{"formula": "SrTaO2N (strontium tantalum oxynitride)", "sg": "Cc", "xc": "r²SCAN", "formation energy [eV/atom]": -2.68}
{"formula": "W2Ru4IrPt", "sg": "P1", "xc": "HSE06", "remark": "doubtful: it includes the strain energy of another functional's geometry", "formation energy [eV/atom]": -0.32}
{"formula": "stannite-type CuZn2GaS4", "xc": "HSE06", "formation energy [eV/atom]": -0.85}
{"formula": "Ba2CuAu6Sn", "sg": "C2/m", "xc": "r²SCAN", "formation energy [eV/atom]": -0.49}
{"formula": "Co5Ir", "sg": "C2/m", "xc": "MACE-MPA-0 (machine-learned potential)", "formation energy [eV/atom]": 0.05}
{"formula": "La2YSbO7", "sg": "Imma", "xc": "r²SCAN", "formation energy [eV/atom]": -3.20}
{"formula": "RbBa2TlI6", "sg": "R3", "xc": "optB88-vdW", "formation energy [eV/atom]": -1.83}
{"formula": "Ce2NpHfN4", "sg": "P2/m", "xc": "r²SCAN", "formation energy [eV/atom]": -1.75}
{"formula": "Y2NS", "sg": "R3m", "xc": "r²SCAN", "formation energy [eV/atom]": -2.05}
{"formula": "BiInTe", "sg": "P21/m", "case": "no spin", "xc": "r2SCAN+rVV10", "formation energy [eV/atom]": -0.25}
{"formula": "BePb2SnTe4", "sg": "P2/m", "xc": "HSE06", "remark": "doubtful: it includes the strain energy of another functional's geometry", "formation energy [eV/atom]": -0.19}
{"formula": "Ti7Mn8Ga", "sg": "P4mm", "xc": "r²SCAN", "formation energy [eV/atom]": -0.17}
{"formula": "C2H7N3O2", "sg": "P-1", "xc": "rVV10", "formation energy [eV/atom]": -0.25}
{"formula": "Zr2TaPt", "sg": "P4/mmm", "xc": "r²SCAN", "formation energy [eV/atom]": -0.52}
{"formula": "stannite Cu2CdSiTe4", "sg": "I-42m", "xc": "r2SCAN+D3(BJ)", "formation energy [eV/atom]": -0.20}
{"formula": "Be2TeS", "sg": "I-42d", "xc": "r²SCAN", "formation energy [eV/atom]": -0.77}